Computed values

KCa4(AsO4)3 (space group C2/c) was studied in r²SCAN, where its ΔEf equals -2.42 eV per atom. Within r²SCAN, GdInTeO6 (space group P312) is found to have an effective density of states for holes at T = 300 K of 6.8e+20 cm^-3, a separation of the two highest valence bands in the VBM spin channel of 0.00 eV and a ΔE to VB top of opposite spin of 0.02 eV. PdGeAs2 (space group Pmc21) was studied in r2SCAN+rVV10, where its ΔEf equals -0.25 eV per atom. InV(BF4)F2 (space group P1) was studied in r2SCAN+U+rVV10, where its E above hull equals 146 meV atom⁻¹ and its volumetric mass density equals 3.44 g cm⁻³. orthorhombic Mn2B (space group Fddd) was studied in r²SCAN, where its phonon free energy at 50 K equals 65 meV atom⁻¹, its phonon free energy at 100 K equals 64 meV atom⁻¹, its phonon free energy at 200 K equals 57 meV atom⁻¹, its phonon free energy at 298 K equals 43 meV atom⁻¹, its phonon free energy at 600 K equals -37 meV atom⁻¹ and its phonon free energy at 1000 K equals -199 meV atom⁻¹. Within r²SCAN, the (10-10) surface of Ni2In3 (space group P-3m1) (ending in In over NiIn and, on the other side, ending in NiIn over NiIn) is found to have a mean surface energy γ of 1.20 J/m² and a directionally averaged mean tensile surface stress f of 1.5 N/m. Within r²SCAN, the (0001) surface plane of A-gadolinium oxide (O termination above Gd, from the bulk band edges) is found to have a surface ionization potential of 6.24 eV. Within r²SCAN, CaGa2O4 (space group Pna21) is found to have a specific isochoric heat capacity cv at T = 298 K of 0.544 J/(g K). VMoSi (space group Pnma) was studied in r²SCAN, where its electronic density of states near the Fermi level (within about 0.4 eV) equals 0.757 states/eV per atom. La6Sb2Te3Se (space group C2/m) was studied in r2SCAN+rVV10, where its La 5d electron count per atom (filled states) equals 2.1, its mean energy of the filled lanthanum 5d states measured from the Fermi level equals -2.96 eV, its La 4f electron count per atom (filled states) equals 0.2, its mean energy of the filled lanthanum 4f states measured from the Fermi level equals -2.06 eV, its Sb 5s electron count per atom (filled states) equals 1.5 and its mean energy of the filled antimony 5s states measured from the Fermi level equals -9.36 eV. PdAu (space group P2/m) was studied in r²SCAN, where its unscreened Drude plasma frequency ħω_p equals 5.68 eV, its minimum principal-axis bare plasma energy ħω_p,min equals 5.02 eV, its energy of the lowest plasmon mode equals 23.00 eV, its plasmonic figure of merit −ε′/ε″ at 633 nm equals 0.39, its absorptance averaged over the solar spectrum in the opaque limit equals 36 % and its T_vis of a 10 nm film equals 27 %. Within GGA-PBEsol, ErZnSn (space group P63/mmc) is found to have a ΔEf of -0.59 eV per atom. Holes in the valence band of Ag2InGaTe2Se2 (space group C2) was studied in r2SCAN + SOC (remark: The undoped crystal's own electrons and holes change the coefficient by 10 μV/K or more up to 10¹⁸ per cm³ at 600 K and up to 10¹⁹ at 900 K, and the second set's often at heavier doping and lower temperature too. Those values, of which some even have their sign reversed, hang on the gap, and on giving electrons and holes the same relaxation time. r2SCAN usually makes a gap too narrow. HSE06 gives these bands a gap of 0.99 eV), where its S (300 K, doping 1e+18 cm⁻³) equals 456 μV/K, its S (300 K, doping 1e+19 cm⁻³) equals 274 μV/K, its S (300 K, doping 1e+20 cm⁻³) equals 130 μV/K and its S (300 K, doping 1e+21 cm⁻³) equals 43 μV/K. Within r²SCAN, the (La_Hf–Li_i) defect complex in monoclinic hafnium oxide (remark: some electrons of La_Hf–Li_i(-1) may be the host's own; some electrons of La_Hf–Li_i(-2) may be the host's own) is found to have a (−/2−) level relative to the valence band maximum of 4.77 eV. Ba8SrPt4 (space group C2/m) was studied in r²SCAN, where its intraband plasma frequency equals 1.76 eV, its root mean square (RMS) electron velocity on the Fermi surface equals 3.29 ×10⁵ m/s, its electrical resistivity times electron MFP equals 54.2 ×10⁻¹⁶ Ω m², its minimum plasma frequency equals 1.44 eV, its maximum Drude plasma frequency equals 2.03 eV and its ρλ product along the best axis equals 40.9 ×10⁻¹⁶ Ω m². Within r²SCAN, CaCoGe3 (space group I4mm) is found to have an intraband plasma frequency of 3.85 eV, a root mean square (RMS) electron velocity on the Fermi surface of 5.32 ×10⁵ m/s, an electrical resistivity times electron MFP of 18.2 ×10⁻¹⁶ Ω m², a minimum plasma frequency of 3.40 eV, a maximum Drude plasma frequency of 4.62 eV and a ρλ product along the best axis of 13.0 ×10⁻¹⁶ Ω m². Within r2SCAN+U, ZnMnGe2O6 (space group C2/c) is found to have a stiffness matrix element C46 of 9.6 GPa. C6H4Br2S3 (space group P21/c) was studied in r2SCAN+rVV10, where its dNN(C–H) equals 1.09 angstrom, its C–C nearest-neighbor distance equals 1.37 angstrom, its dNN(C–S) equals 1.71 angstrom and its dNN(C–Br) equals 1.87 angstrom. Ti3IrPtIn3 (space group P-6) was studied in r²SCAN, where its magnitude of the In quadrupole coupling constant equals 160 MHz and its maximum indium nuclear quadrupole resonance (NQR) frequency equals 26.6 MHz. CsTiPo2 (space group C2/c) was studied in r2SCAN+rVV10 shifted to the HSE06 gap, where its calculated absorption onset relative to the band gap equals 0.14 eV, its photon energy at which the direct absorption coefficient reaches 10 μm⁻¹ equals 2.50 eV and its ideal solar cell efficiency for a 0.5 μm thick absorber with direct absorption only equals 22.5 %. Within AM05, Ti3AgCu4 (space group Pmm2) is found to have an electronic density of states near the Fermi level (within about 0.4 eV) of 0.815 states/eV per atom. LiBaCeCl6 (space group P-31c) was studied in r2SCAN+U, where its E above hull equals 63 meV atom⁻¹ and its volumetric mass density equals 2.98 g cm⁻³. Within r2SCAN+rVV10 with HSE06 band edges, a film of P6/mmm AlB2(0001) on R-3m Ba2NF(0001) (remark: this method failed a lab check: a barrier's change between two metals on one substrate) is found to have a barrier height ΦBn of 1.48 eV and a barrier height ΦBp of 0.359 eV. Within r²SCAN, Mn4AsPo3 (space group P-6m2) is found to have a maximum magnetic moment on an individual atom of 4.30 μ_B, a μ_0M_s of 0.00 T, a magnitude of the spin polarisation of the Fermi-level density of states of 0.00 % and an energetic preference for ferromagnetism over the lowest-lying alternative ordering of -54 meV per magnetic atom.